Simulation summary

Crystal  Symmetry  Theory  Remark  Magnetic moment per formula unit [μB]
MnNbSi  #189  DFT-r2SCAN  -  0.00
Co(C₆H₆O₂N₄S)₂(NO₃)₂  #2  DFT-r2SCAN  the magnetic order is undecided  3.00
MnTi₃B₄  #47  DFT-r2SCAN  the magnetic order is undecided  0.00
Ir₂CaB₂  #70  r²SCAN+rVV10  -  0.00
Au₆Sc₅LuSb₈  #82  r²SCAN+rVV10  -  0.00
AlCo₂Mo  #225  DFT-PBEsol  -  2.25
ZnLa₆Si₂  #71  DFT-r2SCAN  -  0.00
monazite europium orthophosphate  -  vdW-DF-cx  -  6.0
Co₁₇Ac₂  #166  DFT-PBE  -  25.70
TiPu₃Rb₂O₁₂  #166  DFT-r2SCAN  -  0.00
GaLiPo₂  #122  r²SCAN+rVV10  -  0.00
InKCl₃F  #182  DFT-r2SCAN  -  0.00
Mo₂Hf₂C₃  #166  DFT-r2SCAN  -  0.00
TiNb2O4  Amm2  r²SCAN+U  -  0.00
TiPb₇O₁₆  #71  DFT-HSE06  -  0.00
Pd₃VTi₄  #123  DFT-r2SCAN  -  0.00
Pd₂Mg  #71  DFT-r2SCAN  -  0.00
Ga₂CaSr₂S₅F₂  #119  r²SCAN+rVV10  -  0.00
AlMn₂W  #123  rMS-RPBEl  doubtful; other calculations of this phase find no net moment  0.79
Ir₈Co₁₅B₆  #225  DFT-r2SCAN  -  28.52
GaCu₈La₇O₁₆  #2  r²SCANh  -  0.00
TiLi₄S₄  #121  r²SCAN+rVV10  -  0.00
TlLaF4  P4/mmm  DFT-r2SCAN  -  0.00
Fe₂Bi₂O₅  #2  r²SCAN+U+rVV10  -  0.00